Calculated properties

Within r2SCAN, Co2 In1 Sm1 (100) [Pmma, No. 51] (top layer SmCoIn, then Co) is found to have a work function Φ of 3.6 eV.

Al4 O1 Si6 Sr10 (011) [Immm, No. 71] (top layer Si, then Sr) was studied in r2SCAN, where its work function Φ equals 3.4 eV.

The (100) surface of Sc2Mg2CuAgAu2 [P-4m2] (ending in ScMgAgAu over ScMgCuAu) was studied in r2SCAN, where its work function Φ equals 3.9 eV.

Ge1 Mn2 Ni5 (010) [Pbam, No. 55] was studied in r2SCAN, where its work function Φ equals 4.6 eV.

Within r2SCAN, Al3 Ca1 Pd2 (112̄0) [P6/mmm, No. 191] (top layer a half-occupied layer of Al, then Al) is found to have a work function Φ of 4.5 eV.

Within r2SCAN, Ni2 S6 Ta9 (101̄0) [P6̄2m, No. 189] (top layer a half-occupied layer of TaS₂, then Ta) is found to have a work function Φ of 4.2 eV.

Ni4 P16 V1 (001) [C2/c, No. 15] (top layer a half-occupied layer of V, then P) was studied in r2SCAN, where its work function Φ equals 4.5 eV.

The (111) surface of Zr2NiP [P21/m] (no spin) was studied in r2SCAN, where its work function Φ equals 3.8 eV.

The (001) surface of Ir2Rh [Immm] (12.1 Å film) was studied in HISS, where its work function Φ equals 4.6 eV.

Within HSE06, the neutral point defect Nb_{Zr} in a sheet of Hf1 Nb1 S6 Zr1 (36 atoms/cell) is found to have a work function Φ of 5.6 eV.

Within r2SCAN, In1 Se2 Ta1 (0001) [P6̄m2, No. 187] (top layer Se, then Ta) is found to have a work function Φ of 5.5 eV.

Within PBEsol, the (0001) surface of CdSb2 [P-3m1] (11.0 Å film) is found to have a work function Φ of 5.2 eV.

Cd2 Mg2 Pd1 (001) [I4/mmm, No. 139] was studied in r2SCAN, where its work function Φ equals 3.4 eV.

tau-MnAl (100) (top layer a half-occupied layer of Mn, then Al) was studied in r2SCAN, where its work function Φ equals 4.1 eV.

Within PBEsol, Cu1 Gd1 O3 (100) [Pnma, No. 62] (9.4 Å thick film) is found to have a work function Φ of 5.6 eV.

Bi1 Nb1 Zr2 (110) [P4/mmm, No. 123] (10.4 Å thick film) was studied in PBEsol, where its work function Φ equals 4.1 eV.